Simulation summary

Y₂TiIrSi₂ (space group P-4m2, #115) | r2SCAN | unit cell volume (Z = 1) 116.4 Å³ | volume per atom 19.40 Å³
Cs₂Li₂Cd₂Te₃Se (space group C2, #5) | optB88-vdW | unit cell volume 664.8 Å³ | number of formula units Z 2 | volume per atom 33.24 Å³
KWO₃ (space group Pm-3m, #221) | r2SCAN | unit cell volume (5 atoms) 60.40 Å³
AuInZr2O6 (space group Pmm2) | SevenNet-0 (machine-learned potential) | unit cell volume (10 atoms) 142.3 Å³